First-principles data

Calculations on Tl$_2$CuVSe$_4$ (#5) with r2SCAN+rVV10 yield a unit-cell volume (16 atoms) of 412.0 Å³.
With DFT-r2SCAN, we obtain for Ca5Al5Bi (P-6m2) a unit-cell volume of 281.5 Å³, a number of atoms in the cell of 11 and a volume per atom of 25.59 Å³.
Calculations on rock-salt PbTe with GFN1-xTB (tight binding) yield a unit-cell volume of 240.8 Å³ and a number of atoms in the cell of 8.
Calculations on Ge$_3$Sn (#164) with MACE-MPA-0 (machine-learned potential) yield a unit-cell volume of 210.2 Å³ and a number of formula units Z of 2.
Calculations on Sc5Bi (Cmmm) with DFT-r2SCAN yield a unit-cell volume (12 atoms) of 291.0 Å³ and a volume per atom of 24.25 Å³.
With DFT-r2SCAN, we obtain for Ti$_2$Ni$_3$Rh$_3$ (#47) a unit-cell volume of 102.4 Å³, a number of atoms in the cell of 8 and a volume per atom of 12.80 Å³.
Calculations on SmScSe$_3$ (#63) with DFT-r2SCAN yield a unit-cell volume of 484.4 Å³ and a number of formula units Z of 4.
With DFT-r2SCAN, we obtain for K$_4$VSb$_3$O$_{12}$ (#166) a unit-cell volume (hexagonal axes, 60 atoms) of 841.8 Å³.
With DFT-HSE06, we obtain for LuVO$_4$ (#63) a unit-cell volume (Z = 4) of 347.8 Å³ and a volume per atom of 14.49 Å³.
Calculations on ZrIrH$_7$ (#12) with DFT-r2SCAN yield a unit-cell volume of 349.6 Å³ and a number of atoms in the cell of 36.
With DFT-PBEsol, we obtain for LuSc$_2$Co (#12) a unit-cell volume of 327.4 Å³ and a number of atoms in the cell of 16.
With PET-OMAD-S (machine-learned potential), we obtain for Hf$_3$TaP$_4$ (#156) a unit-cell volume (8 atoms) of 136.7 Å³ and a volume per atom of 17.08 Å³.
Calculations on Pb4ZnS3Se2 (I4mm) with DFT-HSE06 yield a unit-cell volume (20 atoms) of 529.0 Å³ and a volume per atom of 26.45 Å³.
With DFT-r2SCAN, we obtain for InGa$_2$BP$_4$ (#160) a unit-cell volume (hexagonal axes) of 465.7 Å³, a number of atoms in the cell of 24 and a volume per atom of 19.40 Å³.
With DFT-PBEsol, we obtain for ZnHgS$_2$ (#156) a unit-cell volume of 88.84 Å³ and a number of formula units Z of 1.
With DFT-r2SCAN, we obtain for SmRh$_2$Ge$_2$ (#129) a unit-cell volume (Z = 2) of 178.5 Å³.
With PET-MAD-S 1.6 (machine-learned potential), we obtain for ordered Sn$_{0.125}$Si$_{0.875}$C (#6) a unit-cell volume of 176.6 Å³ and a number of atoms in the cell of 16.
Calculations on RbTlBa$_2$Br$_6$ (#146) with PET-OMat-S (machine-learned potential) yield a unit-cell volume (hexagonal axes) of 1373 Å³, a number of formula units Z of 3 and a volume per atom of 45.77 Å³.
Calculations on Mg$_2$CdTe$_2$Se (#36) with DFT-PBEsol yield a unit-cell volume of 750.3 Å³, a number of atoms in the cell of 24 and a volume per atom of 31.26 Å³.
With r2SCAN+rVV10, we obtain for AgTaSb$_2$Te$_6$ (#193) a unit-cell volume of 592.8 Å³, a number of atoms in the cell of 20 and a volume per atom of 29.64 Å³.
Calculations on La$_3$PdSn$_3$Ge$_2$ (#189) with DFT-r2SCAN yield a unit-cell volume (Z = 1) of 230.1 Å³.
Calculations on Pb$_2$Ge$_5$C (#156) with DFT-PBEsol yield a unit-cell volume (8 atoms) of 190.8 Å³ and a volume per atom of 23.85 Å³.
Calculations on ZnBeGe2N4 (I-4) with r2SCAN+rVV10 yield a unit-cell volume of 162.7 Å³ and a number of atoms in the cell of 16.
Calculations on orthorhombic SrH$_2$ with PET-OMATPES (a learned potential that was trained on r2SCAN), at its own relaxed structure and not DFT's yield a unit-cell volume of 178.6 Å³ and a number of formula units Z of 4.